Calculated properties

ordered In0.75Ga0.25Se (I-42m, No. 121)
functional: DFT (LDA)
frequency of the lowest Γ-point optical mode (negative values denote imaginary frequencies): -37.77 1/cm

ZnO (zinc oxide) (F-43m, No. 216), at 12 gigapascals
functional: DFT (r2SCAN)
electron effective mass m*: 0.19 m_0
measured: ZnO (P63mc) at ambient pressure: electron mass 0.26 m_e

Pt2B (P63/mmc)
functional: DFT (r2SCAN)
net magnetic moment μ: 0.0 Bohr magnetons per atom

Tb2Pd2Pb (P4/mbm)
functional: DFT (r2SCAN)
enthalpy of formation: -0.9 eV/atom

SrLaTaO5 (strontium lanthanum tantalum oxide) (Cmc21, No. 36)
functional: hybrid DFT (HSE06)
theoretical bandgap energy: 4.6 eV

Mg2Si (Fm-3m), -1.5% biaxial strain in the (001) plane
functional: B3LYP
theoretical minimum direct energy gap: 3.112 eV
measured: unstrained Mg2Si (Fm-3m): smallest direct gap 2.17 eV

LiV3S4 (lithium vanadium sulfide) (P-3m1, No. 164), double counting: fixed, kelvin: 600
functional: PBEsol+DMFT at 600 K with a fixed double counting, paramagnetic
DMFT spectral gap in the paramagnetic state: 0.0 eV
maximum persistent local magnetic moment along one axis in the paramagnetic state (DMFT): 2.5 μB
largest DMFT instantaneous local moment m_inst along the spin quantisation axis: 2.80 μB

antifluorite Rb2O
functional: hybrid DFT (HSE06)
theoretical bandgap energy: 2.8 eV